First-principles data

La5Sn2NTe (P4/mmm) by r²SCAN+rVV10 → distance to the convex hull 75 meV atom⁻¹, cohesive energy E_c 5.16 eV/atom, DOS at E_F 0.86 per eV per atom, bare Sommerfeld coefficient 18.18 mJ/(mol K²), crystallographic density D_x 6.33 g/cc, E_form (SOC) -1.229 eV/atom
As2O2Cl6 (P21/c) by r²SCAN+rVV10 → molar heat capacity at constant volume at 50 K 74 J/(mol K), molar heat capacity at constant volume at 100 K 126 J/(mol K), molar heat capacity at constant volume at 200 K 184 J/(mol K), molar heat capacity at constant volume at 298 K 211 J/(mol K), molar heat capacity at constant volume at 600 K 238 J/(mol K), molar heat capacity at constant volume at 1000 K 245 J/(mol K)